tetragonal Co4PtIn5 (P4/mmm, #123) / DFT-r2SCAN / largest local spin moment inside an integration sphere: 1.30 μ_B
monoclinic CdNpCl6 (C2/m, #12) / r2SCAN+rVV10 / largest local spin moment inside an integration sphere: 2.85 μ_B
NiCr2Se4 (C2/m) / DFT-r2SCAN / largest local spin moment inside an integration sphere: 2.81 μ_B
rhombohedral Mn3Fe2 (R-3m, #166) / DFT-r2SCAN / largest local spin moment inside an integration sphere: 3.60 μ_B
hexagonal UPdGa (P-62m, #189) / DFT-r2SCAN / largest local spin moment inside an integration sphere: 2.34 μ_B
monoclinic PbRu(PO4)2 (C2/m, #12) / DFT-r2SCAN / largest local spin moment inside an integration sphere: 1.09 μ_B
Cs2CrTe3O12 (R-3m) / DFT-r2SCAN / largest local spin moment inside an integration sphere: 1.65 μ_B